According to r2SCAN, Ga3Y10Sb3 (space group P-62m, #189) has an electrons per atom (filled shells, Y 4d) of 2.0, a band centre from the Fermi level (filled shells, Y 4d) of -1.68 eV, an electrons per atom (filled shells, Ga 4s) of 1.2, a band centre from the Fermi level (filled shells, Ga 4s) of -5.98 eV, an electrons per atom (filled shells, Ga 4p) of 2.6 and a band centre from the Fermi level (filled shells, Ga 4p) of -1.33 eV.